Computed values

1T-ZrSe2 (space group P-3m1) / r²SCAN / E_form -1.58 eV per atom
yttrium hexaboride (space group Pm-3m) / revPBE / E_form -0.40 eV per atom
Ba2Au3Zn2 (space group Cmcm) / r²SCAN / E_form -0.61 eV per atom
Cs2AgPuCl6 (space group Fm-3m) / r2SCAN+U / E_form -2.07 eV per atom